First-principles data

crystal; theory; result
NbC(100) (Fm3̄m) on NiSi₂(111) (Fm3̄m); r2SCAN+rVV10; "W_sep 2.20 J/m2; shortest interfacial contact distance 1.91 Å; contact potential -0.87 eV"
GaSb(100) (F4̄3m) on SrTiO₃(100) (Pm3̄m); r2SCAN+rVV10; "W_sep 0.779 J/m2; shortest interfacial contact distance 2.01 Å; interface dipole potential 0.666 eV"
Pr(0001) (P6₃/mmc) on CrB(111) (Cmcm); r2SCAN+rVV10; "W_sep 3.26 J/m2; shortest interfacial contact distance 2.54 Å; contact potential -1.80 eV"
AlAs(110) (F4̄3m) on CuAlSe₂(110) (I4̄2d), fit 3; r2SCAN+rVV10; "W_sep 0.51 J/m2; shortest interfacial contact distance 2.29 Å; interface dipole energy -0.06 eV"
HfC(100) (Fm3̄m) on ZrB₂(0001) (P6/mmm), fit 3; r2SCAN+rVV10; "W_sep 3.25 J/m2; shortest interfacial contact distance 2.42 Å; contact potential -0.506 eV"
LaCuOSe(100) (P4/nmm) on WSe₂(0001) (P6₃/mmc); r2SCAN+rVV10; "W_sep 0.427 J/m2; shortest interfacial contact distance 3.30 Å; interface dipole potential -0.187 eV"
Ti(0001) (P6₃/mmc) on NbIr₃(100) (Pm3̄m), fit 3; r2SCAN+rVV10; "W_sep 6.58 J/m2; shortest interfacial contact distance 2.45 Å; contact potential -0.392 eV"
Nb₅Te₄(110) (I4/m) on MnAs(101̄0) (P6₃/mmc); r2SCAN+rVV10; "W_sep 0.78 J/m2; shortest interfacial contact distance 2.72 Å; contact potential -0.98 eV"
P4/mmm TiAl(101) on I4/mcm CuAl2(110); r2SCAN+rVV10; "W_sep 3.10 J/m2; shortest interfacial contact distance 2.57 Å; contact potential -0.0497 eV"
HfTe₃(001) (P2₁/m) on LaMg₃(100) (Fm3̄m); r2SCAN+rVV10; "W_sep 1.50 J/m2; shortest interfacial contact distance 2.79 Å; contact potential 1.74 eV"
Ta₂C(0001) (P3̄m1) on TiSi₂(010) (Fddd), fit 3; r2SCAN+rVV10; "W_sep 4.34 J/m2; shortest interfacial contact distance 2.57 Å; contact potential 0.677 eV"
TiN(100) (Fm3̄m) on MoP₂(010) (Cmc2₁); r2SCAN+rVV10; "W_sep 1.16 J/m2; shortest interfacial contact distance 2.44 Å; contact potential -2.12 eV"